DFT results

r²SCAN run on Ti₅N₂ (space group C2/c), H at an interstitial site finished: H binding energy (one added atom) = 0.76 eV, change in cell volume induced by one extra hydrogen atom = 0.8 Å³, Δμ_tot of the cell upon incorporation of a single H atom = 0.00 μB
r²SCAN run on Rh2WO6 (space group P42/mnm), interstitial H finished: H binding energy (one added atom) = 0.16 eV, change in cell volume induced by one extra hydrogen atom = 3.5 Å³, Δμ_tot of the cell upon incorporation of a single H atom = 0.00 μB